DFT (r2SCAN) predicts that CuSc5Se4 (I4/m, tetragonal) has a net magnetic moment of 0.00 μB per formula unit.